Simulation summary

tetragonal Ga$_{2}$AuCoLa [P4/nmm] by HSEsol -> cell volume V 183.2 Å³, number of formula units Z 2
trirutile CoSb$_{2}$O$_{6}$ by r2SCANh -> cell volume V (Z = 2) 200.7 Å³
fcc Cu by GGA-PBE -> cell volume V (4 atoms) 48.26 Å³
hexagonal W$_{2}$TiCN$_{2}$ [P$\bar{6}$m2] by GGA-PBEsol -> cell volume V (6 atoms) 59.51 Å³, volume per atom 9.919 Å³
monoclinic TiLa$_{2}$CaO$_{6}$ [P2$_{1}$/c] by HSE06 -> cell volume V 270.0 Å³, number of formula units Z 2
hexagonal W$_{2}$ScAuN$_{4}$ [P6$_{3}$/mmc] by r²SCAN -> cell volume V 180.3 Å³, number of atoms in the cell 16, volume per atom 11.27 Å³
hexagonal Ga$_{6}$Au$_{3}$Sr$_{2}$ [P$\bar{6}$2m] by MACE-MPA-0 (machine-learned potential) -> cell volume V (Z = 1) 243.2 Å³
monoclinic Zr$_{4}$Si$_{3}$Ge [P2/m] by GGA-PBEsol -> cell volume V (8 atoms) 143.4 Å³
orthorhombic Ca$_{2}$PO$_{4}$I [Pbcm] by r²SCAN -> cell volume V (32 atoms) 495.0 Å³
monoclinic LiBS$_{2}$O$_{8}$ [C2] by r²SCAN -> cell volume V 279.1 Å³, number of formula units Z 2
trigonal Co$_{15}$Th$_{2}$Br$_{2}$ [P$\bar{3}$] by r²SCAN -> cell volume V (19 atoms) 313.1 Å³
tetragonal PbZrO$_{4}$ [I4$_{1}$md] by MACE-MPA-0+D3(BJ) (machine-learned potential) -> cell volume V (24 atoms) 332.4 Å³